Computed values

Task: estimate the Boltzmann equation in PET-MAD, on a structure that the potential relaxed and DFT didn't result for orthorhombic Cs2RbInAs2 [Ibam] (temperature: 300).
Answer: relative weight of the Wigner coherence term in κ_lat at 300 K (BTE with an ML interatomic potential) 12.00 %, four-phonon scattering fraction for heat-carrying phonons at 300 K (BTE, MLIP) 17.0 %, Λ_50 at 300 K (phonon BTE, MLIP) 13.9 nm, κ_L along a at 300 K (MLIP, BTE) 0.65 W/m-K, κ_ph,b (300 K, MLIP + BTE) 0.45 W/m-K and c-axis phonon thermal conductivity κ_ph at T = 300 K (Boltzmann transport equation, MLFF) 0.84 W/m-K

Task: estimate the Boltzmann equation in PET-OMat, on a structure that the potential relaxed and DFT didn't result for monoclinic UMoO6 [P21/c] (temperature: 300).
Answer: relative weight of the Wigner coherence term in κ_lat at 300 K (BTE with an ML interatomic potential) 40.74 %, four-phonon scattering fraction for heat-carrying phonons at 300 K (BTE, MLIP) 28.4 %, Λ_50 at 300 K (phonon BTE, MLIP) 3.3 nm, κ_L along a at 300 K (MLIP, BTE) 1.12 W/m-K, κ_ph,b (300 K, MLIP + BTE) 0.57 W/m-K and c-axis phonon thermal conductivity κ_ph at T = 300 K (Boltzmann transport equation, MLFF) 0.97 W/m-K